First-principles data

Within RPBE, a (100) slab of CoFe3 in P4/mmm (remark: on the Fe side of (100), next to Fe) is found to have a ΔE‡(N2* dissociation, RPBE) of 1.32 eV, a RPBE energy barrier for dissociative chemisorption of N2(g) of 1.02 eV, a DFT-RPBE energy of side-by-side N2 dissociation products of -0.06 eV and a transition-state energy E_TS for dissociative adsorption of N2 with the RPBE functional of 1.02 eV.